Task: estimate the r2SCAN-L result for epsilon-dititanium nitride ((110) biaxial strain, ε = -3%).
Answer: theoretical band gap 0.00 eV

Q: What does HSE give for TlCa2TaO6 (space group R3, no. 146)?
A: The theoretical band gap is 3.97 eV.